DFT results

| formula | space group | theory | result |
|---|---|---|---|
| Al₇P₂As₃N₂ | R3m, rhombohedral | DFT-HSE06 | volume of the conventional unit cell (hexagonal axes) 769.9 Å³; number of formula units Z 3; volume per atom 18.33 Å³ |
| NbRu₃O₈ | C2/m, monoclinic | WC | volume of the conventional unit cell (Z = 2) 259.0 Å³ |
| Sn3Pb3Si4Ge2 | Cm | DFT (LDA) | volume of the conventional unit cell (24 atoms) 647.4 Å³ |
| Li₂SiSeS₂ | Cc, monoclinic | DFT-PBEsol | volume of the conventional unit cell (Z = 4) 487.8 Å³ |